Computed values

compound	symmetry	method	remark	result
RhLuGe	Pnma	r2SCAN+rVV10	-	conventional cell volume (Z = 4) 211.0 Å³
InLaO$_{3}$	P6$_{3}$/mmc	PET-OMat-S (machine-learned potential)	-	conventional cell volume (10 atoms) 160.6 Å³
PdHf$_{2}$Si$_{2}$	Immm	HSE06 hybrid DFT	-	conventional cell volume 165.3 Å³; number of atoms in the cell 10; volume per atom 16.53 Å³
HgSr$_{2}$O$_{3}$	I4/mmm	SevenNet-l3i5+D3(BJ) (machine-learned potential)	-	conventional cell volume (12 atoms) 196.4 Å³; volume per atom 16.37 Å³
ordered MnS$_{0.5}$Te$_{0.5}$	P3m1	PET-OMat-S (machine-learned potential)	not the ground state	conventional cell volume (4 atoms) 106.6 Å³
AgLa$_{3}$SiS$_{7}$	P6$_{3}$	r2SCAN meta-GGA	-	conventional cell volume 553.8 Å³; number of formula units Z 2; volume per atom 23.07 Å³
calcite-type VBO$_{3}$	-	optB86b-vdW	-	conventional cell volume (hexagonal axes) 267.6 Å³; number of atoms in the cell 30
BiMgSrI	P$\bar{3}$m1	r2SCAN+rVV10	-	conventional cell volume (Z = 2) 294.3 Å³; volume per atom 36.79 Å³